First-principles data

CuPtNi (Imm2) by r2SCAN meta-GGA => field gradient Vzz (Ni) 2.28 ×10²¹ V/m², quadrupole coupling size (Ni) 8.94 MHz, highest NQR line (Ni) 5.02 MHz, field gradient Vzz (Cu) 0.74 ×10²¹ V/m², field gradient's asymmetry (Cu) 0.14
GaAu11Sr (C2/m) by r2SCAN meta-GGA => field gradient Vzz (Sr) -0.77 ×10²¹ V/m², field gradient's asymmetry (Sr) 0.46, quadrupole coupling size (Sr) 5.71 MHz, highest NQR line (Sr) 0.935 MHz, field gradient Vzz (Ga) -10.1 ×10²¹ V/m², field gradient's asymmetry (Ga) 0.21